Tl3Ce3ZrSe8 in R-3m by r2SCAN+rVV10 → m(Ce) 1.01 Bohr magnetons